Computed values

Pm2Cl3 [C2/m] by r2SCAN+rVV10 => mh at 6° to [100] 2.1 m0, b-axis hole effective mass 2.1 m0, hole effective mass mh* at 6° from the (001) normal 11 m0